DFT results

Rb₂AgBiCl₆ (#225) was studied in DFT-PBEsol (remark: without LO-TO splitting), where its highest phonon wavenumber at q = 0 (without LO–TO splitting) equals 282 1/cm.
Zr₃Rh₃Al₂Ga (#38) was studied in MACE-MPA-0 (machine-learned potential) (remark: without LO-TO splitting), where its highest phonon wavenumber at q = 0 (without LO–TO splitting) equals 302 1/cm.